Simulation summary

* Ca2CrNbO6 (P21/c): r2SCAN+U unit-cell volume (20 atoms) 229.4 Å³
* CdCu15LaSr39O64 (P1, no. 1): r2SCAN+U unit-cell volume (Z = 1) 1711 Å³
* AlPtZr (P-62m, no. 189): PBEsol unit-cell volume (Z = 3) 156.9 Å³
* KB4O6Br (P3, no. 143): r2SCAN unit-cell volume (Z = 1) 245.5 Å³, volume per atom 20.46 Å³
* hcp Pb (P63/mmc, no. 194): r2SCAN unit-cell volume 61.94 Å³, number of atoms in the cell 2
* Mg2ScN2H (R3m): r2SCAN unit-cell volume (hexagonal axes, 18 atoms) 208.3 Å³, volume per atom 11.57 Å³
* BaGeTeO6 (P-6c2): SevenNet-l3i5 (machine-learned potential) unit-cell volume 274.2 Å³, number of formula units Z 2
* Au2SiS3 (Cmc21): HSE06+D3 unit-cell volume 560.0 Å³, number of atoms in the cell 24
* V2MgO2F8 (C2/m, no. 12): r2SCAN+D3(BJ) unit-cell volume 357.2 Å³, number of formula units Z 2
* Sr2NiCu (R3m): r2SCAN+rVV10 unit-cell volume (hexagonal axes, 12 atoms) 352.6 Å³
* Zn2Mg2La (C2/m, no. 12): WC unit-cell volume (Z = 2) 226.3 Å³
* BiSrF5 (Immm, no. 71): PBEsol unit-cell volume 293.6 Å³, number of atoms in the cell 14
* Al11Y3 (Immm, no. 71): r2SCAN unit-cell volume (Z = 2) 540.4 Å³
* CrV3P4 (P-6m2, no. 187): r2SCAN unit-cell volume (8 atoms) 104.3 Å³
* Zr12C8S5 (R3m): r2SCAN unit-cell volume (hexagonal axes, Z = 3) 1154 Å³
* BC2N (P2221): SevenNet-0 (machine-learned potential) unit-cell volume 47.34 Å³, number of formula units Z 2
* Hg4Hf4N3 (P-6m2, no. 187): r2SCAN unit-cell volume 188.3 Å³, number of atoms in the cell 11
* Zn2SnSiN4 (Pc): PBE+D3 unit-cell volume 194.3 Å³, number of atoms in the cell 16, volume per atom 12.14 Å³
* WNbO4 (Cmmm, no. 65): PET-OMAD-S (machine-learned potential) unit-cell volume 135.9 Å³, number of formula units Z 2, volume per atom 11.32 Å³
* NbCoPdSi2 (I-4m2): HSE12 (remark: doubtful) unit-cell volume (10 atoms) 141.3 Å³, volume per atom 14.13 Å³
* zinc-blende SnC (F-43m): PBE unit-cell volume 131.7 Å³, number of atoms in the cell 8
* Ni3Hf4P8 (P-4m2, no. 115): r2SCAN unit-cell volume (Z = 1) 221.5 Å³
* Sn2Ni (Fm-3m, no. 225): r2SCAN unit-cell volume (12 atoms) 240.8 Å³, volume per atom 20.07 Å³
* FeCoS4 (P2/m, no. 10): r2SCAN unit-cell volume (Z = 1) 83.58 Å³
* Y6PdSe3S2 (C2/m): r2SCAN unit-cell volume (24 atoms) 556.8 Å³
* Hf4N3 (I4/mmm, no. 139): r2SCAN unit-cell volume (14 atoms) 185.3 Å³
* LiI (P63/mmc, no. 194): LDA unit-cell volume 116.2 Å³, number of formula units Z 2, volume per atom 29.05 Å³
* Sb4SeTe5 (P2/m): PET-OMat-S+D3(BJ) (machine-learned potential) unit-cell volume 308.6 Å³, number of formula units Z 1
* WMoS4 (C2/m, no. 12): MACE-MPA-0+D3(BJ) (machine-learned potential) unit-cell volume 431.2 Å³, number of formula units Z 4
* TaHfCAs (P-3m1, no. 164): r2SCAN unit-cell volume (Z = 2) 119.2 Å³, volume per atom 14.90 Å³
* Mo2Zr2CN (P2/m, no. 10): PBEsol unit-cell volume (6 atoms) 83.68 Å³
* CdHf2 (I4/mmm, no. 139): PET-OMAD-S (machine-learned potential) unit-cell volume (6 atoms) 125.7 Å³